La3ScO6 (#36), v_{La}^0 center, site 8b at 0.19 0.39 0.04, La-rich / r2SCAN / unrelaxed formation energy 15.29 eV / change of net moment 1 μB
TmCoGa5 (#123), v_{Ga}^0 center, site 1c at 0.5 0.5 0, Ga-rich / r2SCAN / unrelaxed formation energy 1.20 eV / change of net moment without 4f moments 0.0 μB